Simulation summary

trigonal MoTiN2 (space group P-3m1, no. 164) was studied in DFT-PBE, where its unit cell volume (Z = 1) equals 39.58 Å³ and its volume per atom equals 9.895 Å³.
Within vdW-DF3-opt2, Na2ZrF6 (space group P-31m) is found to have a cell volume (Z = 1) of 126.9 Å³ and a volume per atom of 14.10 Å³.
Bi3O4F (space group P2/c) was studied in DFT-r2SCAN, where its conventional cell volume equals 289.4 Å³ and its number of atoms in the cell equals 16.
triclinic Au13Pt2 (space group P-1, no. 2) was studied in DFT-r2SCAN, where its volume of the unit cell equals 258.0 Å³, its number of atoms in the cell equals 15 and its volume per atom equals 17.20 Å³.
monoclinic ordered ZnGeP1.5As0.5 (space group C2, no. 5) was studied in DFT-r2SCAN, where its unit cell volume equals 327.7 Å³ and its number of atoms in the cell equals 16.
monoclinic ZnAg2SiSe2S2 (space group C2, no. 5) was studied in DFT-HSE06, where its conventional cell volume equals 363.1 Å³ and its number of atoms in the cell equals 16.
orthorhombic V2C (space group Pbcn, no. 60) was studied in B3LYP, where its volume of the conventional unit cell (Z = 4) equals 130.2 Å³ and its volume per atom equals 10.85 Å³.
tetragonal WSi2 (space group I4/mmm, no. 139) was studied in DFT-r2SCAN, where its cell volume V equals 80.58 Å³ and its number of formula units Z equals 2.
tetragonal MnMoB2 (space group I4_1md, no. 109) was studied in DFT-PBE, where its volume of the unit cell equals 151.5 Å³, its number of atoms in the cell equals 16 and its volume per atom equals 9.467 Å³.
tetragonal Fe3Te (space group P4/nmm, no. 129) was studied in r2SCAN+rVV10, where its volume of the unit cell equals 142.3 Å³ and its number of formula units Z equals 2.
orthorhombic BiInBa2 (space group Amm2, no. 38) was studied in PET-OMAD-S (machine-learned potential), where its conventional cell volume (8 atoms) equals 317.2 Å³ and its volume per atom equals 39.65 Å³.
rhombohedral Pb2SrSbAs (space group R3m, no. 160) was studied in rev-vdW-DF2, where its cell volume V (hexagonal axes) equals 489.8 Å³ and its number of formula units Z equals 3.
Within DFT (LDA), hexagonal MoSnS4 (space group P-6m2, no. 187) is found to have a volume of the conventional unit cell of 113.3 Å³ and a number of atoms in the cell of 6.
Within DFT-PBEsol, orthorhombic ZnMgO2 (space group Pmmn, no. 59) is found to have a unit-cell volume of 76.37 Å³ and a number of formula units Z of 2.
TiMnSb (space group Pnma) was studied in DFT-r2SCAN, where its cell volume V equals 220.1 Å³ and its number of atoms in the cell equals 12.
CoAg3 (space group Pm-3m) was studied in EAM (force field), where its volume of the unit cell (Z = 1) equals 62.51 Å³.